Calculations on Mg₃HgTe₄ in P-43m with r2SCAN and r2SCAN+rVV10 yield an electronic part of the relative permittivity (εel) of 6.30, a phonon contribution to the static permittivity of 3.69, a RI of 2.51, a Δn of 0.000, a normal-incidence reflectance below the band gap of 0.185 and an optical polarizability of 41.1 Å³ per formula unit.
Calculations on lithium manganese(III) oxide in Pmmn with HSE yield an electronic part of the relative permittivity (εel) of 4.33, a RI of 2.08, a Δn of 0.380, a normal-incidence reflectance below the band gap of 0.123 and an optical polarizability of 4.62 Å³ per formula unit.